Calculated properties

[r2SCAN] palladium copper hydride (Pd3CuH2) (P-4m2, no. 115): magnetic moment per formula unit = 0.00 μB
[TPSS] intermetallic RuRhCo2 (Cm, no. 8) (remark: another spin order may be lower): magnetic moment per formula unit = 3.32 μB
[HSEsol] Rb2ZnI4 (P21/m): magnetic moment per formula unit = 0.00 μB
[r2SCAN] palladium beryllium phosphide (PdBeP) (P-62m, no. 189): magnetic moment per formula unit = 0.00 μB
[PBEsol] intermetallic MnCo3PbGa3 (R3, no. 146) (remark: another spin order may be lower): magnetic moment per formula unit = 5.06 μB
[r²SCAN+rVV10] lithium iron sulfide (Li2Fe5S8) (P-4, no. 81): magnetic moment per formula unit = 4.00 μB
[PBEsol] Cs2NpBr6 (Fm-3m) (remark: other calculations of this phase find no net moment): magnetic moment per formula unit = 3.00 μB
[r2SCAN] barium chromium tin oxide (Ba3Cr2SnO9) (P6_3mc, no. 186) (remark: another spin order may be lower): magnetic moment per formula unit = 4.00 μB
[r2SCAN] InScTi2Ag2 (I4mm) (remark: another spin order may be lower): magnetic moment per formula unit = 2.97 μB
[r2SCAN] KTlBiF6 (Pc): magnetic moment per formula unit = 0.00 μB
[PBE] cobalt manganese sulfide (Co2MnS6) (P2_1/c, no. 14): magnetic moment per formula unit = 1.00 μB
[r²SCAN+rVV10] strontium tin selenide (SrSn2Se5) (Pna2_1, no. 33): magnetic moment per formula unit = 0.00 μB